Calculated properties

When Sn2Ni7SiP2 (I4/mmm, No. 139) is calculated with r²SCAN, the ρλ product along the least favorable axis is 76.4 ×10⁻¹⁶ Ω m².